First-principles data

Task: estimate the r²SCAN shifted to the HSE06 gap result for YbPuO4 in R-3m.
Answer: n(E ⊥ c) at 589 nm 2.34 and c-axis refractive index at 589 nm 2.54

Q: What does DFT (r2SCAN) give for monoclinic BeGeAsP in Cc, No. 9 (evaluated at temperature T = 600 K)?
A: The frequency ω at which the normalized cumulative κ_L of 100 nm grains reaches 50% is 88 cm^-1 and the frequency ω at which the normalized cumulative κ_L of 100 nm grains reaches 90% is 174 cm^-1.

Task: estimate the DFT (r2SCAN) result for hexagonal Tb3CuAl3Ge2 in P-62m, No. 189.
Answer: unscreened plasma frequency 3.47 eV, rms Fermi velocity ⟨v_F²⟩^(1/2) 4.92 ×10⁵ m/s, resistivity–mean free path product (ρλ) 20.8 ×10⁻¹⁶ Ω m², minimum unscreened plasma frequency 2.96 eV, highest plasma frequency ω_p in any direction 3.70 eV and resistivity–mean free path product along the best axis 18.3 ×10⁻¹⁶ Ω m²

Task: estimate the DFT (r2SCAN) result for Ga on Mg's site next to interstitial H in MgO in Fm-3m.
Answer: metastable double donor level (2+/+) above E_v 3.67 eV, metastable donor level (+/0) above E_v 2.89 eV, metastable acceptor level (0/-) above E_v 5.67 eV and metastable double acceptor level (-/2-) above E_v 5.25 eV

Task: estimate the r²SCAN shifted to the HSE06 gap result for monoclinic strontium stannate in C2/m, No. 12.
Answer: index of refraction for b-polarized light (589 nm) 1.87, refractive index (589 nm, nearly ⊥ ab plane) 1.87 and refractive index n at 8° from [100] (λ = 589 nm) 1.93

Task: estimate the DFT (r2SCAN) result for orthorhombic Ca2ZnSnO5 in Cmc21, No. 36.
Answer: average Ca vibrational frequency ω_av 221 cm^-1, average Zn vibrational frequency ω_av 193 cm^-1, average Sn vibrational frequency ω_av 205 cm^-1 and average O vibrational frequency ω_av 413 cm^-1

Task: estimate the r²SCAN+rVV10 result for cubic BeSe (110) with an orthorhombic TiSi (110) overlayer (remark: this method failed a lab check: work of separation).
Answer: W_sep 1.03 J m⁻²

Q: What does DFT (r2SCAN) give for the 193Ir Mössbauer spectrum of orthorhombic Sc3Ir4Ga in Pmmm, No. 47?
A: The average isomer shift relative to Ir metal is 0.40 mm/s.